DFT results

At the HSE06 level, antimony impurity on the arsenic site at the Al(001)/GaAs(001) interface, arsenic-terminated (1.56×10¹⁴ cm⁻²) (remark: an idealized interface; the same calculation in r2SCAN failed its lab check on Si and Ge) shows a segregation energy (from the interior of GaAs) of -0.07 eV and a shift of the electron barrier (doped less clean) of 0.00 eV.
According to r²SCAN, SnNiY (P-62m) has a width of hyperbolic range of 0.00 eV and a mean interband ε2 from 800 to 2500 nm of 26.
According to r2SCAN+rVV10, amorphous Hf oxynitride with 35% N (remark: a learned potential made the glass) has a Cahill-Pohl minimum thermal conductivity at 300 K of 0.91 W/(m K), a Cahill-Pohl minimum thermal conductivity at high temperature of 1.0 W/(m K), a longitudinal speed of sound of 4.78 km/s and a transverse speed of sound of 2.51 km/s.
At the r2SCAN, with independent particles level, AlCoFe2 (Immm) shows a film's extinction coefficient k at 365 nm of 2.52 and a film's refractive index n at 365 nm of 2.31.
At the r2SCAN with HSE06 band edges level, Cl incorporated on the O sublattice in SnAl4O7 (Pmn21) (4b (0.15 0.2 0.66), allowed μi giving the lowest defect E_form) (remark: further charges may be stable) shows a formation energy with Fermi level in mid gap of 1.19 eV.
At the PBEsol+DMFT level, In substituting for Al in A15 Mo3Al (Pm-3n) (25% In) shows a largest lasting moment of a d shell in the paramagnet of 0.070 μB and a largest instantaneous moment of a d shell of 1.760 μB.
At the r²SCAN level, LiCaSnN (I4mm) shows a width of hyperbolic range of 1.38 eV and a mean interband ε2 from 800 to 2500 nm of 9.9.
At the r²SCAN level, BiAg3O4 (P-43m) (remark: doubtful) shows a mean distance from the Bi site to its 4 nearest neighbours of 2.048 Å.
According to r²SCAN, TiNbMo (P3m1) has a superconducting gap of 1.1 meV, a gap spread of 45 %, a London penetration depth of 51 nm, a coherence length of 42 nm, a Sommerfeld coefficient with phonon enhancement of 15 mJ/(K² mol of formula units) and a states of both spins at Fermi level of 1.16 per eV per atom.
According to r2SCAN with HSE06 band edges, the Sn vacancy in Sn2PtRuTa2 (I-42d) (remark: further charges may be stable) has a transition level above valence band (+1/0) of 0.62 eV, a transition level below conduction band (+1/0) of 0.83 eV, a transition level above valence band (0/-1) of 0.85 eV, a transition level below conduction band (0/-1) of 0.60 eV, a transition level above valence band (-1/-2) of 0.97 eV and a transition level below conduction band (-1/-2) of 0.47 eV.
At the r²SCAN level, ZnMg2AsN (P4/mmm) shows a mean Bader charge (Mg) of 1.68 e, a mean Bader charge (Zn) of 0.82 e, a mean Bader charge (As) of -2.06 e and a mean Bader charge (N) of -2.12 e.
According to r²SCAN, Ag5La4Ba (P4/mmm) has a width of hyperbolic range of 0.00 eV and a mean interband ε2 from 800 to 2500 nm of 23.